compound & space group & theory & unit cell volume [Å³] & number of atoms in the cell \\
\hline
TaCoSi$_{2}$ & Pmmm, no. 47 & r²SCAN & 51.94 & 4 \\